Computed values

Mn5Rh6Sn in Immm / DFT-r2SCAN / highest spin moment in any atom-centred sphere: 3.95 μ_B
Cs2CuH5 in I4mm, No. 107 / r2SCAN + spin-orbit coupling / spin-orbit-induced spin splitting in the valence band: 1 meV / CB spin splitting: 0.00 meV
Pd5Ag in Cmmm, No. 65 / r2SCAN + spin-orbit coupling / MAE density: 0.11 MJ/m³ / spin-only saturation magnetization μ₀M_s: 0.16 T
NH4MnAs3S6 in R3, No. 146 / DFT-r2SCAN / B_0: 22 GPa
CsCl-type LuHg in Pm-3m, No. 221 / DFT-r2SCAN / density of states at the Fermi energy: 0.52 per eV per atom
MgCuP in Pnma, No. 62, point defect O_P / r2SCAN with HSE06 band edges / transition level ε(1+/0) measured from the VBM: 0.37 eV / transition level ε(1+/0) measured down from the CBM: 0.12 eV / transition level ε(0/1-) measured from the VBM: 0.45 eV / transition level ε(0/1-) measured down from the CBM: 0.04 eV
ZrS2Br2, Cl substituting for Br in a sheet, 6.25% Cl / HISS (remark: doubtful: the result may have an error that comes from the set-up or the analysis) / valence band maximum below the vacuum level: 7.17 eV
W3Ni4 in I4/mmm, No. 139 / DFT-r2SCAN / volume per atom: 12.8 Å3/atom
TaNi4Ir in F-43m, No. 216 / DFT-r2SCAN / R(450 nm): 57 % / R(550 nm): 59 % / R(633 nm): 62 % / R(650 nm): 62 %
PrV2O6(IO3) in Pbcm, No. 57, calculated at 600 K / DFT-r2SCAN / median heat-carrier MFP: 2.1 nm / median heat-carrier speed: 2.2 km/s / median phonon lifetime (heat-carrying modes): 1.1 ps
ZnInVF6 in C2, No. 5 / r2SCAN+U / Zn phonon band center: 179 1/cm / In phonon band center: 49 1/cm / V phonon band center: 310 1/cm / F phonon band center: 267 1/cm
SrRhAgP in P4/nmm, No. 129 / DFT-r2SCAN / electric field gradient V_zz at Sr: -5.42 ×10²¹ V/m² / asymmetry parameter η of the Sr EFG tensor: 0.00 / Sr quadrupolar coupling constant C_Q (absolute value): 40.0 MHz / position of the highest-frequency peak in the strontium NQR spectrum: 6.66 MHz / electric field gradient V_zz at Rh: -1.26 ×10²¹ V/m² / asymmetry parameter η of the Rh EFG tensor: 0.00